Simulation summary

r2SCAN meta-GGA run on Sn2ZnZr6 (P-62m) finished: density of states at the Fermi level with spin-orbit coupling = 0.93 per eV per atom
r2SCAN meta-GGA run on Ca2HfTiP4 (P2/m) finished: reflection dip wavelength λ_dip = 470 nm, reflectivity at the dip = 31 %